{"formula": "Al2SbAs", "sg": "P-4m2", "xc": "a model fitted to full electron-phonon transport (PBEsol, on bands fitted to HSE06's)", "n-type PF_max [μW/(cm K²)]": 16}